Formula, Symmetry, Functional, Remark, Direct absorption edge (α = 1 μm⁻¹) [eV], Theoretical optical absorption onset relative to Eg [eV], Direct absorption edge (α = 10 μm⁻¹) [eV], Direct contribution to the absorption coefficient at 589 nm [per μm], Photovoltaic efficiency limit of a 0.5 μm film from direct optical transitions [%]
CsLiZnS2, "I-4m2, No. 119", r2SCAN shifted to the HSE06 gap, -, 3.78, 0.03, 4.38, 0.00, 0.3
Cr(NH3)2F3, "C2/m, No. 12", r2SCAN+U+rVV10 shifted to the HSE06 gap, -, 6.47, 1.15, 6.92, 0.00, 0.0
ordered MgI1.5Br0.5, "C2/m, No. 12", r2SCAN+rVV10 shifted to the HSE06 gap, -, 4.96, 0.59, 5.56, 0.00, 0.0
CdThV2O8, "I-4m2, No. 119", r2SCAN shifted to the HSE06 gap, -, 4.77, 0.16, 5.05, 0.00, 0.0
RbVBP2O8(OH), "P2_1/c, No. 14", r2SCAN+U shifted to the HSE06 gap, -, 3.36, 0.08, 5.53, 0.00, 1.6
C4H18B2P2, "P2_1/c, No. 14", r2SCAN+rVV10 shifted to the HSE06 gap, -, 6.94, 0.12, 7.07, 0.00, 0.0
Cs4PmAc3S8, "R-3m, No. 166", r2SCAN+rVV10 shifted to the HSE06 gap, 4f levels left out, 3.48, 0.09, 3.79, 0.00, 1.3
CsLiSi2O5, P21, r2SCAN shifted to the HSE06 gap, -, 7.06, 0.40, 8.44, 0.00, 0.0
CrPaZrO6, "P-31c, No. 163", r2SCAN+U shifted to the HSE06 gap, -, 3.92, 0.39, 4.73, 0.00, 0.2
CeY3(BO3)4, "R32, No. 155", r2SCAN+U shifted to the HSE06 gap, -, 6.61, 1.84, 8.74, 0.00, 0.0
C16H16N2O2S, "P-1, No. 2", r2SCAN+rVV10 shifted to the HSE06 gap, -, 3.36, 0.16, 3.37, 0.00, 1.8
Li6MnFe(CO3)2(PO4)2, "Pm, No. 6", r2SCAN+U shifted to the HSE06 gap, -, 5.88, 1.54, 6.28, 0.00, 0.0
Pd2ZrO6, P-31m, r2SCAN shifted to the HSE06 gap, -, 2.83, 0.02, 2.97, 0.00, 6.6
Rb2Sr(SeO3)2, "R-3m, No. 166", r2SCAN shifted to the HSE06 gap, -, 5.78, 0.06, 5.91, 0.00, 0.0
MnFe2F6, "P4_2/mnm, No. 136", r2SCAN+U shifted to the HSE06 gap, -, 4.89, 1.32, 5.49, 0.00, 0.0
X2-Er2SiO5, "C2/c, No. 15", r2SCAN shifted to the HSE06 gap, 4f levels left out, 6.66, 0.21, 7.53, 0.00, 0.0